LaCuSnSe3 in P21/m
functional: r²SCAN+rVV10
elastic constant C44: 20.1 GPa
elastic constant C55: 9.4 GPa
elastic constant C66: 44.2 GPa
elastic constant C15: -9.8 GPa
elastic constant C25: -5.8 GPa
elastic constant C35: -14.4 GPa

inverse perovskite Ca3SnO, holes
functional: r²SCAN + spin-orbit coupling
remark: The undoped crystal's own electrons and holes change the coefficient by 10 μV/K or more up to 10¹⁸ per cm³ at 300 K, up to 10¹⁹ at 600 K and up to 10¹⁹ at 900 K, and the second set's often at heavier doping and lower temperature too. Those values hang on the gap, and on giving electrons and holes the same relaxation time. r2SCAN usually makes a gap too narrow. HSE06 gives these bands a gap of 0.23 eV
max. power factor/τ (T = 300 K): 3.3 ×10¹⁰ W/(m K² s)
max. power factor/τ (T = 600 K): 13 ×10¹⁰ W/(m K² s)
max. power factor/τ (T = 900 K): 28 ×10¹⁰ W/(m K² s)